At the PBEsol level, Zr₃₂BC₂₄N₇ (space group P4/mmm) shows a volume of the unit cell of 804.5 Å³, a number of atoms in the cell of 64 and a volume per atom of 12.57 Å³.

According to PET-OMat-S (machine-learned potential), Sn₂Ni₄Lu₃La (space group Amm2) has a volume of the unit cell (20 atoms) of 392.5 Å³.

According to rigid-ion Morse (force field), Ruddlesden-Popper Fe₂Sr₃O₆ (remark: not the ground state) has a volume of the unit cell of 306.8 Å³ and a number of atoms in the cell of 22.

At the PET-OMat-S (machine-learned potential) level, Zn₂NbTi₃ (space group P4/mmm) shows a volume of the unit cell (Z = 1) of 98.32 Å³ and a volume per atom of 16.39 Å³.

At the r2SCAN level, Sn₅Zn₆Sr₃ (space group Pmmn) shows a volume of the unit cell of 681.8 Å³ and a number of formula units Z of 2.

According to HSE06+D3, GaAlIn₂SSe₃ (space group Cm) has a volume of the unit cell of 426.4 Å³ and a number of formula units Z of 2.

At the r²SCAN+U level, double perovskite MnCoNd₂O₆ shows a volume of the unit cell of 232.0 Å³ and a number of atoms in the cell of 20.

According to PET-OMat-S+D3(BJ) (machine-learned potential), Hf2PtS4Se2 (space group P3m1) has a volume of the unit cell of 190.8 Å³ and a number of atoms in the cell of 9.